With r2SCAN + spin-orbit coupling, we obtain for Ni5Pt4Cu4 (I4/m) a bound on the energy product of 24 kJ/m³ and a spin magnetisation of 0.35 T.